trigonal CsTlNiBr6 (cesium thallium nickel bromide) in P312
functional: r²SCAN+U+rVV10
field gradient Vzz (Ni): 0.28 ×10²¹ V/m²
field gradient's asymmetry (Ni): 0.00
quadrupole coupling size (Ni): 1.10 MHz
highest NQR line (Ni): 0.548 MHz
field gradient Vzz (Br): -25.3 ×10²¹ V/m²
field gradient's asymmetry (Br): 0.73